Calculated properties

With r2SCAN with spin–orbit coupling, we obtain for electrons in A-type Pr2O3 [P-3m1] a Seebeck coefficient at 600 K and a carrier concentration of 1e+18 cm⁻³ of -621 uV/K, a Seebeck coefficient at 600 K and a carrier concentration of 1e+19 cm⁻³ of -423 uV/K, a Seebeck coefficient at 600 K and a carrier concentration of 1e+20 cm⁻³ of -233 uV/K and a Seebeck coefficient at 600 K and a carrier concentration of 1e+21 cm⁻³ of -100 uV/K. Calculations on IrAsS4 [C2/m, monoclinic] (at 300 K) with r2SCAN+rVV10 yield a κ_L,a of 8.6 W/m·K, a κ_L along b of 38 W/m·K and a phonon thermal conductivity parallel to c of 33 W/m·K. With r²SCAN, we obtain for Cd2MgF6 [P-31m, trigonal] (remark: without LO-TO splitting) an ω_max(Γ) of 461 cm^-1. With r²SCAN, we obtain for Al4V11 [P4_2/mnm, tetragonal] a density ρ of 5.30 g/cm^3, a decomposition energy (negative if stable) of 117 meV atom⁻¹, an atomisation energy per atom of 4.55 eV/atom and an electronic DOS g(E_F) of 0.82 per eV per atom. With r2SCAN+rVV10, we obtain for glassy aluminum scandium oxide (Al0.9Sc0.1O1.5) (remark: a learned potential made the glass) a density ρ of 3.229 g/cm^3, an elastic modulus of 152.886 GPa, a mean number of nearest neighbours around a cation of 4.667, an average bond length d_avg of 1.846 Å and a formation energy E_f of -3.282 eV/atom. With r²SCAN, we obtain for Au2BaF8 [I422, tetragonal] a shear modulus G of 9.6 GPa, a Young's modulus E of 25.7 GPa, a ν of 0.34, a density ρ of 5.61 g/cm^3, a hydrostatic bulk modulus of 25.7 GPa and a universal elastic anisotropy index of 0.66. With r²SCAN, we obtain for ordered In0.25Ga0.75P [P3m1, trigonal] (-1.2% biaxial strain in the (10-10) plane) a minimum optical phonon frequency ω_min at the Γ point (imaginary modes negative) of 52.24 cm^-1. With r2SCAN+rVV10 and r2SCAN, we obtain for ZrP2O6F2 [P-3m1, trigonal] a frequency ω of the strongest infrared-active mode of 1099 cm^-1, an intensity of the strongest IR band of 7162 km/mol, a sum of IR intensities of 11068 km/mol and a highest longitudinal-optic (LO) polar mode frequency of 1291 cm^-1.